1. FeEr₃Si₃ (010) surface [C2/m], FeEr3Si3-terminated, with FeEr3Si3 beneath: DFT-r2SCAN direction-averaged surface stress (tensile positive) 1.2 N/m
2. AgCe₂O₂S₂ [P3̄m1]: DFT-r2SCAN electric field gradient (EFG) Vzz at silver nuclei -20.1 ×10²¹ V/m², EFG asymmetry parameter η at the Ag site 0.00, electric field gradient (EFG) Vzz at oxygen nuclei -1.27 ×10²¹ V/m², EFG asymmetry parameter η at the O site 0.00, magnitude of the O quadrupole coupling constant 0.787 MHz, highest nuclear quadrupole resonance frequency of oxygen 0.236 MHz
3. Pd₂CaSi [Pnma]: DFT-r2SCAN reflectivity (450 nm) 45 %, reflectivity (550 nm) 52 %, reflectivity (633 nm) 49 %, reflectivity (650 nm) 49 %
4. Sr2NiCu [Amm2]: MACE-MPA-0 (machine-learned potential) E_form 0.0 eV atom⁻¹
5. C₁₂H₁₂Br₂CdN₂O₂ [P1̄], F_O center: r²SCAN+rVV10 with HSE06 band edges zero-phonon line for hole capture in charge state 0 1.88 eV, lattice reorganization energy λ (h⁺ capture, initial q = 0) 0.39 eV, mean phonon energy Eph for capture of a hole by the 0 charge state 134 meV, crossing-point barrier for nonradiative multiphonon hole capture by the center in charge state 0 1.43 eV, emission maximum assuming radiative hole capture by a center of charge 0 1.49 eV, 300 K emission peak width (FWHM) for capture of a VBM hole by the 0 charge state 0.54 eV
6. C₂₂H₂₄CdCl₂N₈O₂S₂ [P1̄]: r²SCAN+rVV10 electric field gradient (EFG) Vzz at cadmium nuclei 5.85 ×10²¹ V/m², EFG asymmetry parameter η at the Cd site 0.77, electric field gradient (EFG) Vzz at oxygen nuclei -16.5 ×10²¹ V/m², EFG asymmetry parameter η at the O site 0.83, magnitude of the O quadrupole coupling constant 10.2 MHz, highest nuclear quadrupole resonance frequency of oxygen 2.77 MHz
7. Ir₂RuSc₈ [C2/m]: DFT-r2SCAN imaginary part of the interband dielectric function at 0.5 eV 44, imaginary part of the interband dielectric function at 0.75 eV 32, imaginary part of the interband dielectric function at 1 eV 19, imaginary part of the interband dielectric function at 1.25 eV 16, imaginary part of the interband dielectric function at 1.5 eV 19, imaginary part of the interband dielectric function at 2 eV 18
8. Au4AgSn3 [Pmm2], -2% uniaxial strain along [001]: rSCAN average DOS within approximately ±0.2 eV of the Fermi level 0.360 states/eV per atom
9. Mg₂LaGe₂ [I4/mmm]: DFT-r2SCAN unscreened Drude plasma energy 4.67 eV, smallest principal Drude plasma energy ħω_p 3.35 eV, lowest plasmon energy ħω_pl 13.72 eV, solar absorptance at zero transmittance 46 %, luminous transmittance of a 10 nm thick film 24 %, width of the photon-energy range with hyperbolic dispersion 0.16 eV
10. Al₂CuAgS₄ [I4̄2m], temp. 300 K: DFT-r2SCAN phonon thermal conductivity along the a axis 4.2 W/m·K, lattice contribution to the b-axis thermal conductivity 4.2 W/m·K, LTC along the c-axis 1.9 W/m·K
11. YTa7O19 [P-6c2], +1% biaxial strain in the (0001) plane: DFT-r2SCAN (remark: without LO-TO splitting) ω_max(Γ) 989 cm⁻¹
12. La₂HPO₂ [Imm2]: r²SCAN+D4 theoretical Eg 1.2 eV